First-principles data

LAK predicts that Tl4Ta2S11 in P-1 has a unit cell volume (34 atoms) of 962.2 Å³ and a volume per atom of 28.30 Å³. BLYP predicts that TiCoPtAl in F-43m has a conventional cell volume (16 atoms) of 234.5 Å³. r2SCAN gives RhPtCu2Te8 in C2/m a volume of the conventional unit cell (Z = 2) of 613.9 Å³. PET-MAD-S 1.6 (machine-learned potential) gives TaSi4C5 in P3m1 a conventional cell volume (Z = 1) of 111.0 Å³ and a volume per atom of 11.10 Å³.